Formula  Space group  Method  Resistivity times mean free path along worst axis [×10⁻¹⁶ Ω m²]
TaVSe₃  C2/m, monoclinic  r²SCAN+rVV10  261